| compound | space group | case | method | remark | result |
|---|---|---|---|---|---|
| BaScP | P4/nmm | - | r²SCAN+rVV10 | - | reflectance (450 nm) 24 %; reflectance (550 nm) 27 %; reflectance (633 nm) 24 %; reflectance (650 nm) 22 % |
| Sr5Al2Sb6 | Pnma | C on the Sb site, on the 8d position, fractional coordinates 0.17, 0.56, 0.17 | r²SCAN+rVV10 with HSE06 band edges | - | transition level above valence band (0/-1) 0.02 eV; transition level below conduction band (0/-1) 1.27 eV |
| B2Ga2Al3P7 | R3m | - | PBEsol | - | elastic constant C13 51.88 GPa; elastic constant C33 227.7 GPa; elastic constant C44 49.46 GPa; Poisson's ratio (Hill average) 0.257; Vickers hardness (empirical estimate) 8.492 GPa; longitudinal speed of sound in a polycrystal 7.492 km/s |
| Ba2CaPt | Pnna | - | r2SCAN | - | formation energy -0.58 eV per atom |
| TlSbBr4 | C2/c | - | r²SCAN+rVV10 | - | energy above hull 26 meV/atom; cohesive energy 2.60 eV/atom; density 5.31 g/cm³; formation energy with spin-orbit coupling -0.716 eV/atom |
| Mg3Ir2PtIn3 | P-62m | - | r2SCAN | metallic, and in good metals electrons carry most of the heat | bulk over shear modulus 2.62; longitudinal sound speed 4.13 km/s; transverse sound speed 2.08 km/s; mean sound speed 2.33 km/s; Debye temperature 266 K; minimum lattice thermal conductivity 0.68 W/(m K) |
| LiNi5 | C2/m | - | r2SCAN | - | bulk modulus 168 GPa |
| TlMgAsO4·6H2O | Pmn21 | - | r²SCAN+rVV10 | - | exfoliation energy without relaxing the layer 206.1 meV/Å²; layer spacing in the crystal 6.16 Å; shortest contact between layers 1.59 Å |
| CsRbSrI4 | I4mm | - | r²SCAN+rVV10 | - | mean electron effective mass 0.42 electron masses |
| HgC4N2H4Br2 | C2/m | - | r²SCAN+rVV10 | - | bulk over shear modulus 2.80; longitudinal sound speed 2.62 km/s; transverse sound speed 1.29 km/s; mean sound speed 1.45 km/s; Debye temperature 179 K; minimum lattice thermal conductivity 0.50 W/(m K) |
| CaNiMnO(PO4)2 | Pnma | - | r²SCAN+U | - | hole mass (along b) 4.8 m_e |
| PaCl4 | I41/a | - | r²SCAN+rVV10 | - | electron density of states mass 12 m_e; effective density of conduction states at 300 K 1e+21 per cm³; distance to the next conduction band of its spin 0.00 eV; distance to the conduction bottom of the other spin 0.63 eV; hole density of states mass 26 m_e; effective density of valence states at 300 K 3.4e+21 per cm³ |